{"compound": "Ni2PCl", "space_group": "P-4m2", "method": "SevenNet-0 (machine-learned potential)", "remark": "doubtful: it relaxed to a cell whose proportions differ from the given one's by over 8%", "volume of the unit cell (Z = 1) [Å³]": 64.70, "volume per atom [Å³]": 16.17}
{"compound": "BaPd3P2", "space_group": "C2/m", "method": "r2SCAN", "volume of the unit cell [Å³]": 443.5, "number of atoms in the cell": 24}